compound & space group & system & functional & remark & result \\
\hline
Ba4O3 & R-3m, #166 & - & r2SCAN+rVV10 & - & mass per unit volume 5.49 g/cm^3; energy above the convex hull of competing phases 45 meV atom⁻¹; E_coh 4.86 eV atom⁻¹; DOS(E_F) 0.40 per eV per atom \\
AgGa2S3Br & Cm, #8 & - & r2SCAN meta-GGA & - & mass per unit volume 4.206 g/cm^3; average nearest-neighbor distance 2.308 Å; lattice parameter along the a axis 12.63 Å; b-axis length 3.698 Å; lattice parameter c 7.251 Å; ∠(a, c) of the conventional cell 99.10 degrees \\
BiCu(CO3)2 & P6_3/mmc, #194 & - & r2SCAN+rVV10 & - & mass per unit volume 4.56 g/cm^3; energy above the convex hull of competing phases 251 meV atom⁻¹; E_coh 4.99 eV atom⁻¹ \\
CeIr2Zn20 & Fd-3m, #227 & - & r2SCAN meta-GGA & - & mass per unit volume 8.62 g/cm^3 \\
U3Cu4Ge4 & Immm, #71 & - & r2SCAN meta-GGA & - & mass per unit volume 10.5 g/cm^3 \\
Rb4KBa & P4/mmm, #123 & - & r2SCAN meta-GGA & - & mass per unit volume 1.67 g/cm^3; energy above the convex hull of competing phases 45 meV atom⁻¹; E_coh 0.94 eV atom⁻¹; DOS(E_F) 0.91 per eV per atom \\
amorphous Ti48La35Hf17 oxide & - & - & r2SCAN+rVV10 & a learned potential made the glass & dens. 5.87 g/cm^3 \\
InSb3STe2Se3 & Cm, #8 & - & r2SCAN+D3(BJ) & - & mass per unit volume 5.888 g/cm^3; average nearest-neighbor distance 2.770 Å; lattice parameter along the a axis 19.72 Å; b-axis length 4.060 Å; lattice parameter c 7.130 Å; ∠(a, c) of the conventional cell 97.05 degrees \\
NbXeF7 & P21/c & - & r2SCAN+rVV10 & - & mass per unit volume 3.86 g/cm^3; energy above the convex hull of competing phases 15 meV atom⁻¹; E_coh 3.90 eV atom⁻¹ \\
TaNi3Si & Imm2, #44 & no spin & r2SCAN meta-GGA & - & mass per unit volume 10.59 g/cm^3; E_coh 5.79 eV atom⁻¹; DOS(E_F) 0.488 per eV per atom \\
melt-quenched amorphous Al0.95La0.05OxNy (N/(N+O) = 0.5) & - & - & r2SCAN+rVV10 & a learned potential made the glass & dens. 3.38 g/cm^3 \\
melt-quenched amorphous Zr0.63Si0.29Hf0.08O2 & - & - & r2SCAN+rVV10 & a learned potential made the glass & dens. 4.90 g/cm^3 \\
CsCl-type LaIn & - & - & DFT (PBEsol) & - & mass per unit volume 7.14 g/cm^3; energy above the convex hull of competing phases 12 meV atom⁻¹; DOS(E_F) 0.52 per eV per atom \\
UMg16Al12 & I-43m, #217 & - & r2SCAN meta-GGA & - & mass per unit volume 2.74 g/cm^3; energy above the convex hull of competing phases 10 meV atom⁻¹; E_coh 2.66 eV atom⁻¹; DOS(E_F) 0.39 per eV per atom \\
melt-quenched amorphous Ge14S50Se36 & - & - & r2SCAN+rVV10 & a learned potential made the glass & dens. 3.17 g/cm^3 \\
Sn7Ge15IrO44(AsO4) & P1 & - & r2SCAN meta-GGA & - & mass per unit volume 5.19 g/cm^3; energy above the convex hull of competing phases 92 meV atom⁻¹; E_coh 4.84 eV atom⁻¹ \\
Cd2Mg3SSe4 & R3m, #160 & - & r2SCAN meta-GGA & - & mass per unit volume 4.036 g/cm^3; average nearest-neighbor distance 2.554 Å; lattice parameter along the a axis 4.224 Å; lattice parameter c 51.58 Å; average nearest-neighbor distance at the 4-coordinate Mg site 2.565 Å \\
melt-quenched amorphous Si0.72Mg0.28OxNy (N/(N+O) = 0.21) & - & - & a learned potential & - & ρ_mass 2.621 g/cm^3; number density of atoms 78.690 atoms/nm³; average cation coordination number 4.203 \\
Ti8Al & Cmcm & - & r2SCAN meta-GGA & - & mass per unit volume 4.45 g/cm^3; energy above the convex hull of competing phases 24 meV atom⁻¹; E_coh 4.67 eV atom⁻¹; DOS(E_F) 0.83 per eV per atom \\
Mg2VBr6 & C2/m, #12 & - & r2SCAN+U+rVV10 & - & mass per unit volume 4.07 g/cm^3; energy above the convex hull of competing phases 0 meV atom⁻¹ \\
Ba2Mn2Ni8Be5SiAs4 & I4/mmm, #139 & - & r2SCAN meta-GGA & - & mass per unit volume 6.40 g/cm^3; energy above the convex hull of competing phases 56 meV atom⁻¹; E_coh 4.37 eV atom⁻¹; DOS(E_F) 0.36 per eV per atom \\
In4Sb2S9 & P-3c1, #165 & - & r2SCAN+rVV10 & - & mass per unit volume 4.73 g/cm^3; energy above the convex hull of competing phases 77 meV atom⁻¹; E_coh 3.48 eV atom⁻¹ \\
melt-quenched amorphous Ge13S7.9Sb21Te58.1 & - & - & a learned potential & - & ρ_mass 5.514 g/cm^3; number density of atoms 29.740 atoms/nm³; ⟨r⟩ 2.867 \\
La7Ru2Ga2 & Imm2 & - & r2SCAN meta-GGA & - & mass per unit volume 6.87 g/cm^3 \\
MgAl2SiO6 & Cmcm, #63 & - & r2SCAN meta-GGA & - & mass per unit volume 3.60 g/cm^3; energy above the convex hull of competing phases 8 meV atom⁻¹; E_coh 6.24 eV atom⁻¹ \\
CeNiSb2 & P2_1/m, #11 & - & r2SCAN meta-GGA & - & mass per unit volume 7.75 g/cm^3 \\
LaWB4 & Pbam, #55 & - & r2SCAN meta-GGA & - & mass per unit volume 8.73 g/cm^3; energy above the convex hull of competing phases 35 meV atom⁻¹; E_coh 6.60 eV atom⁻¹ \\
Ba5N2S2 & C2/m & - & r2SCAN meta-GGA & - & mass per unit volume 4.788 g/cm^3; average nearest-neighbor distance 2.785 Å; lattice parameter along the a axis 14.76 Å; ∠(a, c) of the conventional cell 123.5 degrees; average distance from Ba to its 3 nearest neighbors 2.899 Å \\
CaIrGaZn & R3m, #160 & - & r2SCAN meta-GGA & - & mass per unit volume 7.352 g/cm^3; average nearest-neighbor distance 2.624 Å; lattice parameter along the a axis 4.285 Å; lattice parameter c 15.66 Å; average nearest-neighbor distance at the 6-coordinate Zn site 2.599 Å \\
SnSi5 & P2_1/m, #11 & - & r2SCAN meta-GGA & - & mass per unit volume 3.25 g/cm^3; energy above the convex hull of competing phases 54 meV atom⁻¹; E_coh 4.38 eV atom⁻¹; DOS(E_F) 0.07 per eV per atom \\
CsLiBe2I3Cl3 & P1, #1 & - & r2SCAN+rVV10 & - & mass per unit volume 3.55 g/cm^3; energy above the convex hull of competing phases 33 meV atom⁻¹; E_coh 3.33 eV atom⁻¹ \\
SrMn2Bi2 & P-3m1, #164 & - & r2SCAN meta-GGA & not the ground state & mass per unit volume 6.602 g/cm^3; average nearest-neighbor distance 2.998 Å; lattice parameter along the a axis 4.743 Å; lattice parameter c 7.947 Å; average nearest-neighbor distance at the 6-coordinate Sr site 3.426 Å \\